formula & symmetry & theory & result \\
\hline
tetragonal Al$_4$ZnPt$_3$Ca$_2$ & No. 115 & r2SCAN meta-GGA & unit cell volume 187.3 Å³; number of atoms in the cell 10 \\
triclinic Bi$_2$Pb$_2$AsPO$_{10}$ & No. 1 & r2SCAN meta-GGA & unit cell volume (16 atoms) 251.5 Å³ \\
cubic ordered Mg$_{0.75}$Zn$_{0.25}$Se & No. 221 & SevenNet-l3i5 (machine-learned potential) & unit cell volume 164.4 Å³; number of atoms in the cell 8; volume per atom 20.56 Å³ \\
orthorhombic In$_2$ScN$_3$ & No. 71 & r2SCAN meta-GGA & unit cell volume 147.6 Å³; number of formula units Z 2 \\
tetragonal Ga$_2$CoFeRe$_2$Mo$_2$ & No. 115 & PET-OMat-S (machine-learned potential) & unit cell volume (8 atoms) 112.0 Å³; volume per atom 14.00 Å³ \\
rhombohedral Ni$_4$CoSi$_{10}$ & No. 166 & MACE-MPA-0 (machine-learned potential) & unit cell volume (hexagonal axes, Z = 3) 600.3 Å³ \\
triclinic Ge$_3$B$_4$O$_8$S$_4$ & No. 1 & DFT (PBE) & unit cell volume (Z = 1) 524.4 Å³; volume per atom 27.60 Å³ \\
triclinic Au$_3$Te$_6$BrCl$_2$ & No. 1 & PET-OMat-S (machine-learned potential) & unit cell volume (Z = 1) 369.4 Å³ \\
ZnAl3As3S & Pmn21 & HSEsol & unit cell volume 346.9 Å³; number of formula units Z 2 \\
hexagonal ZnTi$_4$PN$_2$ & No. 187 & r2SCAN meta-GGA & unit cell volume 100.8 Å³; number of formula units Z 1 \\
orthorhombic Al$_2$GaInAs$_2$Sb$_2$ & No. 42 & r2SCAN meta-GGA & unit cell volume 869.9 Å³; number of formula units Z 4 \\
trigonal ZrHf$_2$O$_6$ & No. 164 & MACE-MPA-0+D3(BJ) (machine-learned potential) & unit cell volume (Z = 1) 98.09 Å³ \\